Task: estimate the DFT-r2SCAN result for LaRhGe2 (Cmcm).
Answer: electron phonon coupling lambda 0.58, three lowest branches share of lambda 25 %, superconducting temperature 1.8 K, superconducting temperature anisotropic 1.9 K, superconducting temperature by McMillan's formula 2.0 K and superconducting temperature by Allen and Dynes formula 2.1 K